wurtzite GaN (P63mc), C on Ga's site next to Mn on Ga's site by HSE (remark: shallow levels aren't counted) => highest stable charge state 3 e, most negative stable charge state 0 e